Simulation summary

When TlFeNbO<sub>4</sub> [P4<sub>3</sub>22, No. 95] is calculated with DFT-r2SCAN (remark: another spin order may be lower), the magnetic moment is 4.00 μB per formula unit.

When ZrIr2Si2 [Pbcm] is calculated with DFT-r2SCAN, the magnetic moment is 0.00 μB per formula unit.

We ran r2SCAN+rVV10 on Ba2CuGa3 [P-6m2] (remark: the magnetic order is undecided) and found that its magnetic moment is 0.32 μB per formula unit.

We ran DFT-PBE on ZrTi7Co8 [I4/mmm] (remark: another spin order may be lower) and found that its magnetic moment is 6.9 μB per formula unit.

We ran WC on GaCoF<sub>6</sub> [R-3, No. 148] (remark: another spin order may be lower) and found that its magnetic moment is 4.0 μB per formula unit.

When NH<sub>2</sub>S<sub>2</sub>Cl<sub>3</sub> [P1, No. 1] is calculated with r2SCAN+D4, the magnetic moment is 0.00 μB per formula unit.

We ran DFT-r2SCAN on Dy<sub>7</sub>Ir<sub>2</sub>Te<sub>2</sub> [Imm2, No. 44] (remark: 4f moments left out) and found that its magnetic moment is 0.00 μB per formula unit.

When PbGeBr<sub>2</sub>Cl<sub>2</sub> [P1, No. 1] is calculated with rev-vdW-DF2, the magnetic moment is 0.00 μB per formula unit.

We ran DFT-HSE06 on ScCoPtAg [Pmmm, No. 47] (remark: another spin order may be lower) and found that its magnetic moment is 1.52 μB per formula unit.

When SiB<sub>10</sub>P<sub>10</sub> [I4<sub>1</sub>md, No. 109] is calculated with DFT-PBEsol, the magnetic moment is 0.00 μB per formula unit.

We ran r2SCAN+rVV10 on Bi<sub>24</sub>CrSb<sub>7</sub>Te<sub>48</sub> [Cm, No. 8] (remark: the magnetic order is undecided) and found that its magnetic moment is 3.00 μB per formula unit.

We ran DFT-r2SCAN on Cs<sub>2</sub>Ca<sub>2</sub>HfTa<sub>2</sub>O<sub>10</sub> [P2<sub>1</sub>/c, No. 14] and found that its magnetic moment is 0.00 μB per formula unit.

We ran DFT-r2SCAN on Rb<sub>8</sub>K<sub>6</sub>Si<sub>4</sub>Te<sub>3</sub>F<sub>24</sub> [R-3m, No. 166] and found that its magnetic moment is 0.00 μB per formula unit.

When TiV<sub>2</sub>NbO<sub>8</sub> [Pmmm, No. 47] is calculated with DFT-PBE (remark: another spin order may be lower), the magnetic moment is 2.80 μB per formula unit.

We ran DFT-r2SCAN on BaMn7O12 [Im-3] (remark: another spin order may be lower) and found that its magnetic moment is 26.98 μB per formula unit.

When RbK2VF6 [P2_1/c] is calculated with r2SCAN+U, the magnetic moment is 2.0 μB per formula unit.

When FeSe [I-4m2, No. 119] is calculated with r2SCAN+rVV10 (remark: the magnetic order is undecided), the magnetic moment is 0.00 μB per formula unit.

When KTlSnTe5 [I4/mcm] is calculated with r2SCAN+rVV10, the magnetic moment is 0.00 μB per formula unit.

When ErSbO<sub>4</sub> [P2<sub>1</sub>/c, No. 14] is calculated with DFT-r2SCAN (remark: 4f moments left out), the magnetic moment is 0.00 μB per formula unit.

We ran r2SCAN+D4 on ZrTe<sub>2</sub> [R-3m, No. 166] and found that its magnetic moment is 0.00 μB per formula unit.

When CoPt2Cu2 [P-3m1] is calculated with AM05 (remark: another spin order may be lower), the magnetic moment is 2.17 μB per formula unit.

When La<sub>2</sub>FeAlO<sub>6</sub> [P4/mmm, No. 123] is calculated with vdW-DF-cx (remark: another spin order may be lower), the magnetic moment is 2.49 μB per formula unit.

When Be16Si16BiAs31 [C2] is calculated with HSEsol, the magnetic moment is 0.00 μB per formula unit.

We ran DFT-r2SCAN on Hf<sub>2</sub>TaC<sub>2</sub>N [P6<sub>3</sub>/mmc, No. 194] and found that its magnetic moment is 0.00 μB per formula unit.